Simulation summary

At the r2SCAN+rVV10 level, glassy O-Al (40 at.% Al, balance O) (remark: a learned potential made the glass) shows a minimum thermal conductivity at 300 K (Cahill-Pohl model) of 1.4 W/m-K, a Cahill–Pohl κ_min(T → ∞) of 1.9 W/m-K, a P-wave velocity VP of 8.15 km/s and a vT of 4.42 km/s.